DFT results

We ran PBEsol on MgNb₂O₆ (space group C2/m) and found that its lowest optical phonon at the zone centre (negative if imaginary) is -75.22 cm⁻¹, its mean electronic relative permittivity is 4.468 and its long-wavelength refractive index (mean over directions) is 2.114.
We ran PET-OMat-S (machine-learned potential) on MgZr₃Pt₂AuAl₂ (space group Amm2) and found that its lowest optical phonon at the zone centre (negative if imaginary) is 77.14 cm⁻¹.
When YSAt (space group P2₁/m) is calculated with PET-MAD-S 1.6 (machine-learned potential), the lowest optical phonon at the zone centre (negative if imaginary) is 38.38 cm⁻¹.
We ran HSE06 on SnSe2 (space group I-42d) (-1.5% uniaxial strain along [110]) and found that its lowest optical phonon at the zone centre (negative if imaginary) is 41.43 cm⁻¹.
We ran PET-MAD-S 1.6+D3(BJ) (machine-learned potential) on ordered BiSbS₁.₅Te₁.₅ (space group R3̄m) (strained +2.25% in shear between [11̄00] and [0001]) and found that its lowest optical phonon at the zone centre (negative if imaginary) is 15.04 cm⁻¹.
We ran PBEsol on Na₆B₂AsP₃ (space group R3) and found that its lowest optical phonon at the zone centre (negative if imaginary) is 77.85 cm⁻¹, its mean electronic relative permittivity is 5.648, its long-wavelength refractive index (mean over directions) is 2.377 and its birefringence (extraordinary less ordinary index) is 0.737.
When 2H-GaAs ((112̄0)-plane biaxial strain: +1.5%) is calculated with PBEsol, the lowest optical phonon at the zone centre (negative if imaginary) is 54.97 cm⁻¹.
We ran r2SCAN on Sc2InGaN4 (space group R3m) and found that its lowest optical phonon at the zone centre (negative if imaginary) is 103.7 cm⁻¹, its mean electronic relative permittivity is 8.590 and its long-wavelength refractive index (mean over directions) is 2.931.
We ran PBEsol on K2Li2ThO4 (space group C2/m) and found that its lowest optical phonon at the zone centre (negative if imaginary) is 79.97 cm⁻¹, its mean electronic relative permittivity is 3.223 and its long-wavelength refractive index (mean over directions) is 1.795.
We ran r2SCAN on Rb₃WO₃F₃ (space group R3) (strained +3% in shear between [11̄00] and [112̄0]) and found that its lowest optical phonon at the zone centre (negative if imaginary) is 47.82 cm⁻¹, its mean electronic relative permittivity is 2.410 and its long-wavelength refractive index (mean over directions) is 1.552.
When LaPdSi2 (space group Cmcm) is calculated with PET-OMAD-S (machine-learned potential), the lowest optical phonon at the zone centre (negative if imaginary) is 65.45 cm⁻¹.
When Ti₂CuGe (space group P4/mmm) is calculated with PBEsol, the lowest optical phonon at the zone centre (negative if imaginary) is 121.0 cm⁻¹.
We ran PBEsol on In₅NP₂As₂ (space group R3m) ((0001)-plane biaxial strain: -1.6%) and found that its lowest optical phonon at the zone centre (negative if imaginary) is 30.08 cm⁻¹.
We ran MACE-MPA-0 (machine-learned potential) on Sr2CaPbTe4 (space group P2/m) (+1% uniaxial strain along [001]) and found that its lowest optical phonon at the zone centre (negative if imaginary) is 42.62 cm⁻¹.
We ran HSE12 on delta′-NbN (space group P6₃/mmc) (uniaxial strain ε = -0.8% along [0001]) and found that its lowest optical phonon at the zone centre (negative if imaginary) is 186.9 cm⁻¹.
When Sr2AlO3H (space group I4mm) (+1.5% biaxial strain in the (110) plane) is calculated with PBEsol, the lowest optical phonon at the zone centre (negative if imaginary) is 119.1 cm⁻¹, the mean electronic relative permittivity is 3.872 and the long-wavelength refractive index (mean over directions) is 1.968.
We ran PBEsol on Ta5Cr (space group C2/m) (+2% uniaxial strain along [001]) and found that its lowest optical phonon at the zone centre (negative if imaginary) is 100.4 cm⁻¹.
When CaNiCoC₂ (space group I4̄m2) is calculated with PET-OMat-S (machine-learned potential), the lowest optical phonon at the zone centre (negative if imaginary) is 119.7 cm⁻¹.
We ran PBEsol on Cu₂HgSiSeTe₃ (space group Cm) and found that its lowest optical phonon at the zone centre (negative if imaginary) is 32.66 cm⁻¹.
When LiScSn₂O₆ (space group R3) (uniaxial strain ε = -1.2% along [0001]) is calculated with rigid-ion Morse (force field), the lowest optical phonon at the zone centre (negative if imaginary) is 163.4 cm⁻¹.
We ran SevenNet-0 (machine-learned potential) on ordered YSb₀.₂P₀.₈ (space group Immm) (strained +2.25% in shear between [010] and [001]) and found that its lowest optical phonon at the zone centre (negative if imaginary) is 55.15 cm⁻¹.
When TiRhCu (space group C2/c) ((010) biaxial strain, ε∥ = +4.5%, ε⊥ = 0) is calculated with MACE-MPA-0 (machine-learned potential), the lowest optical phonon at the zone centre (negative if imaginary) is 45.69 cm⁻¹.
We ran rVV10 on Zr₃PtSe₈ (space group P3̄m1) (at 3 gigapascals) and found that its lowest optical phonon at the zone centre (negative if imaginary) is 24.73 cm⁻¹.
When YAuAgAl (space group F-43m) is calculated with PBEsol, the lowest optical phonon at the zone centre (negative if imaginary) is 78.43 cm⁻¹.